ThNi2Al [P6_3/mmc] by DFT (r2SCAN) -> cell volume per atom 17.4 Å³ per atom
CaHfTaIr2 [I-4m2] by DFT (r2SCAN) -> mean Bader effective charge QB of Ca 1.42 e, mean Bader effective charge QB of Hf 1.55 e, mean Bader effective charge QB of Ta 1.15 e, mean Bader effective charge QB of Ir -2.06 e
Li2PdO2 [Immm], point defect Cl(O) by r2SCAN with HSE06 band edges (remark: further charges may be stable) -> unpaired electron number in the q = +1 state 0.00, unpaired electron number in the q = 0 state 1
C10H10Cd2N4O10 [P2_1/c] by hybrid DFT (HSE06) -> calculated lowest direct bandgap 4.47 eV, calculated band gap with SOC 4.42 eV